We ran r2SCAN with independent particles and HSE06's gap, at 589 nm on RaZrO3 (space group Pm-3m) and found that its refractive-index anisotropy Δn at 589 nm (when below the direct energy gap) is 0.000 and its refractive index n at 589 nm (below the direct band gap) is 2.10.